Q: What does optB86b-vdW give for a Pb atom occupying a P lattice site (3-fold site) in MgP2 (Cmce, #64) (1 out of 48) (remark: doubtful: it includes the strain energy of another functional's geometry)?
A: The substitution energy E_sub is 2.27 eV.

Q: What does MACE-MPA-0 (machine-learned potential) give for a Br atom occupying a S lattice site in AsPdS (P2_13, #198) (1 out of 8)?
A: The substitution energy E_sub is 0.71 eV.

Task: estimate the r2SCAN+rVV10 result for Sb substituting for Ir in CaIrO3 (Cmcm) (1 in 6) (remark: doubtful: it includes the strain energy of another functional's geometry).
Answer: substitution energy E_sub -2.48 eV

Q: What does HSE06 give for an Al atom occupying a Ga lattice site in CdGaSbTe (R3m, #160) (1 out of 7) (remark: doubtful: it includes the strain energy of another functional's geometry)?
A: The substitution energy E_sub is -0.15 eV.